Calculations on ZnCN2 (space group I-4m2) with DFT-r2SCAN yield a net magnetic moment μ of 0.00 Bohr magnetons per atom.
With DFT-r2SCAN, we obtain for CaMgPb2 (space group Fm-3m, No. 225) a net magnetic moment μ of 0.00 Bohr magnetons per atom.
Calculations on 3C-AlN with DFT-r2SCAN yield a theoretical largest spacing between adjacent energy levels near the Fermi level of 3.941 eV and a theoretical occupied-unoccupied gap of 3.941 eV. Experiment gives it a band gap of 5.4 eV (zincblende, indirect).
Calculations on W2GeSi (space group P-6m2, No. 187) with DFT-PBEsol yield a lowest optical phonon frequency at Γ (imaginary shown as negative) of 145.2 cm^-1, a phonon-limited basal-plane resistivity at room temperature of 20.53 μΩ cm, a phonon-limited electrical resistivity ρc at room temperature of 8.711 μΩ cm, an electron-phonon coupling parameter of 0.194 and an electronic mean free path at room temperature of 14.90 nm.